Calculations on an As dopant on a Ge site in β-germanium diselenide in P21/c (site 4e at 0.16 0.5 0.3, in the growth that favours it most) with r²SCAN+rVV10 with HSE06 band edges yield an energy of formation for net charge +1 with the electron chemical potential at the VBM of -0.15 eV, an energy of formation for net charge 0 with the electron chemical potential at the VBM of 0.81 eV and an energy of formation for net charge -1 with the electron chemical potential at the VBM of 2.26 eV.